1. trigonal AgTaTeO6 in No. 163, evaluated at temperature T = 600 K: r2SCAN lattice thermal conductivity 1.2 W/(m K), isotopically pure lattice thermal conductivity 1.2 W/(m K), lattice thermal conductivity in 100 nm grains 1.2 W/(m K), lattice thermal diffusivity 0.44 mm²/s, isochoric heat capacity 2.78 MJ/(m³ K), heat capacity weighted anharmonic linewidth percent of frequency 6.9
2. rhombohedral Mg2Al3CrS8 in No. 166, evaluated at temperature T = 300 K: r2SCAN lattice thermal conductivity (a) 12 W/(m K), lattice thermal conductivity (b) 12 W/(m K), lattice thermal conductivity (c) 14 W/(m K)
3. talc (Mg3Si4O10(OH)2) in No. 2, evaluated at temperature T = 300 K: r²SCAN+rVV10 lattice thermal conductivity (c) 2.8 W/(m K) [measured: thermal conductivity 2.97 W/(m K) (talc, polycrystal, 293 K, natural aggregate, density 2.79 g/cm3)]
4. monoclinic Li2Sn(OH)6 in No. 14, evaluated at temperature T = 300 K: r2SCAN lattice thermal conductivity 4.7 W/(m K), isotopically pure lattice thermal conductivity 4.7 W/(m K), lattice thermal conductivity in 100 nm grains 3.5 W/(m K), isochoric heat capacity 2.69 MJ/(m³ K)
5. rhombohedral BSeF in No. 160, evaluated at temperature T = 600 K: r²SCAN+rVV10 lattice thermal conductivity (c) 1.4 W/(m K)
6. trigonal CaZn2N2 in No. 164, evaluated at temperature T = 300 K: r2SCAN lattice thermal conductivity 9.7 W/(m K), isotopically pure lattice thermal conductivity 10 W/(m K), lattice thermal conductivity in 100 nm grains 6.0 W/(m K), lattice thermal diffusivity 3.4 mm²/s, isochoric heat capacity 2.82 MJ/(m³ K), heat capacity weighted anharmonic linewidth percent of frequency 2.7
7. cubic MgCr2Te4 in No. 227, evaluated at temperature T = 300 K: r²SCAN+rVV10 lattice thermal conductivity 8.0 W/(m K), isotopically pure lattice thermal conductivity 8.3 W/(m K), lattice thermal conductivity in 100 nm grains 3.6 W/(m K), lattice thermal diffusivity 5.7 mm²/s, isochoric heat capacity 1.42 MJ/(m³ K), heat capacity weighted anharmonic linewidth percent of frequency 0.53
8. orthorhombic HgCdSe2 in No. 31, evaluated at temperature T = 300 K: r²SCAN+rVV10 lattice thermal conductivity 0.58 W/(m K), isotopically pure lattice thermal conductivity 0.58 W/(m K), lattice thermal conductivity in 100 nm grains 0.48 W/(m K), lattice thermal diffusivity 0.41 mm²/s, isochoric heat capacity 1.40 MJ/(m³ K), heat capacity weighted anharmonic linewidth percent of frequency 7.5